First-principles data

At the LDA level, lead sulfide in I4/mmm, no. 139 shows a volume of the unit cell of 101.1 Å³, a number of atoms in the cell of 4 and a volume per atom of 25.28 Å³.